Calculated properties

crystal & symmetry & functional & result \\
\hline
InHfTaO$_{6}$ (indium hafnium tantalum oxide) & P$\bar{3}$1c, no. 163 & DFT-r2SCAN & vibrational free energy (50 K) 67 meV/atom; vibrational free energy (100 K) 65 meV/atom; vibrational free energy (200 K) 55 meV/atom; vibrational free energy (298 K) 39 meV/atom; vibrational free energy (600 K) -49 meV/atom; vibrational free energy (1000 K) -219 meV/atom \\
LiAlSiO$_{4}$·H$_{2}$O & Pna2$_{1}$, no. 33 & DFT-r2SCAN & vibrational free energy (50 K) 136 meV/atom; vibrational free energy (100 K) 135 meV/atom; vibrational free energy (200 K) 129 meV/atom; vibrational free energy (298 K) 117 meV/atom; vibrational free energy (600 K) 54 meV/atom; vibrational free energy (1000 K) -76 meV/atom \\
YTeO$_{3}$(NO$_{3}$) & Cmce, no. 64 & r2SCAN+rVV10 & vibrational free energy (50 K) 83 meV/atom; vibrational free energy (100 K) 81 meV/atom; vibrational free energy (200 K) 70 meV/atom; vibrational free energy (298 K) 52 meV/atom; vibrational free energy (600 K) -37 meV/atom; vibrational free energy (1000 K) -207 meV/atom \\
Ca$_{3}$Mo$_{2}$Si$_{3}$O$_{12}$ & Ia$\bar{3}$d, no. 230 & r2SCAN+U & vibrational free energy (50 K) 81 meV/atom; vibrational free energy (100 K) 81 meV/atom; vibrational free energy (200 K) 74 meV/atom; vibrational free energy (298 K) 61 meV/atom; vibrational free energy (600 K) -11 meV/atom; vibrational free energy (1000 K) -160 meV/atom \\
LaMg$_{2}$NbN$_{4}$ (lanthanum magnesium niobium nitride) & Pmn2$_{1}$, no. 31 & DFT-r2SCAN & vibrational free energy (50 K) 68 meV/atom; vibrational free energy (100 K) 67 meV/atom; vibrational free energy (200 K) 58 meV/atom; vibrational free energy (298 K) 42 meV/atom; vibrational free energy (600 K) -42 meV/atom; vibrational free energy (1000 K) -209 meV/atom \\
MgZnTe2 & Cm & r2SCAN+rVV10 & vibrational free energy (50 K) 25 meV/atom; vibrational free energy (100 K) 19 meV/atom; vibrational free energy (298 K) -42 meV/atom; vibrational free energy (600 K) -195 meV/atom; vibrational free energy (1000 K) -459 meV/atom \\
CuFeAlO$_{4}$ (copper iron aluminum oxide) & P4$_{1}$22, no. 91 & r2SCAN+U & vibrational free energy (50 K) 70 meV/atom; vibrational free energy (100 K) 69 meV/atom; vibrational free energy (200 K) 62 meV/atom; vibrational free energy (298 K) 48 meV/atom; vibrational free energy (600 K) -30 meV/atom; vibrational free energy (1000 K) -189 meV/atom \\
Ba2LaMnSe5 & Cmc21 & r2SCAN+rVV10 & vibrational free energy (50 K) 20 meV/atom; vibrational free energy (100 K) 13 meV/atom; vibrational free energy (200 K) -15 meV/atom; vibrational free energy (298 K) -54 meV/atom; vibrational free energy (600 K) -219 meV/atom; vibrational free energy (1000 K) -498 meV/atom \\
BaMg$_{2}$Si$_{2}$O$_{7}$ & C2/c, no. 15 & DFT-r2SCAN & vibrational free energy (50 K) 83 meV/atom; vibrational free energy (100 K) 81 meV/atom; vibrational free energy (200 K) 73 meV/atom; vibrational free energy (298 K) 58 meV/atom; vibrational free energy (600 K) -20 meV/atom; vibrational free energy (1000 K) -177 meV/atom \\
LiBa$_{3}$SbO$_{6}$ & R$\bar{3}$c, no. 167 & DFT-r2SCAN & vibrational free energy (50 K) 49 meV/atom; vibrational free energy (100 K) 46 meV/atom; vibrational free energy (200 K) 32 meV/atom; vibrational free energy (298 K) 9 meV/atom; vibrational free energy (600 K) -102 meV/atom; vibrational free energy (1000 K) -306 meV/atom \\
MnFe$_{2}$Sb$_{2}$(PO$_{4}$)$_{6}$ & R$\bar{3}$, no. 148 & r2SCAN+U & vibrational free energy (50 K) 92 meV/atom; vibrational free energy (100 K) 91 meV/atom; vibrational free energy (200 K) 83 meV/atom; vibrational free energy (298 K) 70 meV/atom; vibrational free energy (600 K) -3 meV/atom; vibrational free energy (1000 K) -152 meV/atom \\
InGaAlSb3 & Imm2 & r2SCAN+rVV10 & vibrational free energy (50 K) 27 meV/atom; vibrational free energy (100 K) 22 meV/atom; vibrational free energy (200 K) -1 meV/atom; vibrational free energy (298 K) -36 meV/atom; vibrational free energy (600 K) -184 meV/atom; vibrational free energy (1000 K) -440 meV/atom \\
La$_{2}$TeI$_{2}$ & R$\bar{3}$m, no. 166 & r2SCAN+rVV10 & vibrational free energy (50 K) 15 meV/atom; vibrational free energy (100 K) 7 meV/atom; vibrational free energy (200 K) -26 meV/atom; vibrational free energy (298 K) -70 meV/atom; vibrational free energy (600 K) -252 meV/atom; vibrational free energy (1000 K) -552 meV/atom \\
Cu$_{2}$Cd Laves phase & P6$_{3}$/mmc, no. 194 & DFT-r2SCAN & vibrational free energy (50 K) 24 meV/atom; vibrational free energy (100 K) 19 meV/atom; vibrational free energy (200 K) -4 meV/atom; vibrational free energy (298 K) -39 meV/atom; vibrational free energy (600 K) -189 meV/atom; vibrational free energy (1000 K) -448 meV/atom \\
Ag$_{2}$CdSiS$_{4}$ & Pmn2$_{1}$, no. 31 & DFT-r2SCAN & vibrational free energy (50 K) 37 meV/atom; vibrational free energy (100 K) 31 meV/atom; vibrational free energy (200 K) 10 meV/atom; vibrational free energy (298 K) -22 meV/atom; vibrational free energy (600 K) -159 meV/atom; vibrational free energy (1000 K) -400 meV/atom \\
monoclinic ScOF & P2$_{1}$/c, no. 14 & DFT-r2SCAN & vibrational free energy (50 K) 65 meV/atom; vibrational free energy (100 K) 64 meV/atom; vibrational free energy (200 K) 57 meV/atom; vibrational free energy (298 K) 42 meV/atom; vibrational free energy (600 K) -39 meV/atom; vibrational free energy (1000 K) -202 meV/atom \\
BeGeN2 & Pna21 & DFT-r2SCAN & vibrational free energy (50 K) 101 meV/atom; vibrational free energy (100 K) 101 meV/atom; vibrational free energy (200 K) 97 meV/atom; vibrational free energy (298 K) 90 meV/atom; vibrational free energy (600 K) 37 meV/atom; vibrational free energy (1000 K) -84 meV/atom \\
SrLaCuTe$_{2}$Se & Cmcm, no. 63 & r2SCAN+rVV10 & vibrational free energy (50 K) 18 meV/atom; vibrational free energy (100 K) 11 meV/atom; vibrational free energy (200 K) -17 meV/atom; vibrational free energy (298 K) -58 meV/atom; vibrational free energy (600 K) -226 meV/atom; vibrational free energy (1000 K) -509 meV/atom \\
Cu4CoGe2S7 & C2 & DFT-r2SCAN & vibrational free energy (50 K) 39 meV/atom; vibrational free energy (100 K) 36 meV/atom; vibrational free energy (200 K) 20 meV/atom; vibrational free energy (298 K) -6 meV/atom; vibrational free energy (600 K) -127 meV/atom; vibrational free energy (1000 K) -345 meV/atom \\
double perovskite Ca$_{2}$FeOsO$_{6}$ & P2$_{1}$/c, no. 14 & r2SCAN+U & vibrational free energy (50 K) 63 meV/atom; vibrational free energy (100 K) 62 meV/atom; vibrational free energy (200 K) 53 meV/atom; vibrational free energy (298 K) 37 meV/atom; vibrational free energy (600 K) -50 meV/atom; vibrational free energy (1000 K) -221 meV/atom \\
ZnPtF6 & P-31c & DFT-r2SCAN & vibrational free energy (50 K) 56 meV/atom; vibrational free energy (100 K) 53 meV/atom; vibrational free energy (200 K) 42 meV/atom; vibrational free energy (298 K) 22 meV/atom; vibrational free energy (600 K) -78 meV/atom; vibrational free energy (1000 K) -267 meV/atom \\
CoGe$_{2}$ (cobalt germanide) & Cmce, no. 64 & DFT-r2SCAN & vibrational free energy (50 K) 34 meV/atom; vibrational free energy (100 K) 31 meV/atom; vibrational free energy (200 K) 15 meV/atom; vibrational free energy (298 K) -12 meV/atom; vibrational free energy (600 K) -136 meV/atom; vibrational free energy (1000 K) -360 meV/atom \\
Fe-Co-Al compound Fe$_{3}$Co$_{4}$Al & P4/mmm, no. 123 & DFT-r2SCAN & vibrational free energy (50 K) 46 meV/atom; vibrational free energy (100 K) 44 meV/atom; vibrational free energy (200 K) 34 meV/atom; vibrational free energy (298 K) 15 meV/atom; vibrational free energy (600 K) -86 meV/atom; vibrational free energy (1000 K) -278 meV/atom \\
TiTa2O6 & P42/mnm & r2SCAN+U & vibrational free energy (50 K) 66 meV/atom; vibrational free energy (100 K) 64 meV/atom; vibrational free energy (200 K) 55 meV/atom; vibrational free energy (298 K) 39 meV/atom; vibrational free energy (600 K) -48 meV/atom; vibrational free energy (1000 K) -218 meV/atom \\